DFT results

Crystal, Space group, Method, Calculated bandgap [eV]
Sr3Ni2Cu2Sb4, P-3m1, HSE06, 0.00
In3GaO6, Ia-3, r2SCAN, 1.78